HSE run on TiV₄W (F-43m, #216), -1% (001) biaxial strain finished: V/N = 14.0 Å^3/atom
r²SCAN run on Cd₂SnTh (P4/mmm, #123) finished: hyperbolic window width = 0.00 eV, mean imaginary part of the interband dielectric function from 800 to 2500 nm = 38
LDA run on Ag₂Mg₂Sn₂Sr (R-3m, #166), (10-10) surface plane, 4.1 Å thick film (remark: doubtful) finished: DOS near E_F (about ±0.2 eV) = 0.337 states/eV per atom
r²SCAN run on KNb₃O₈ (Cmcm, #63) finished: net magnetization = 0.00 μB/atom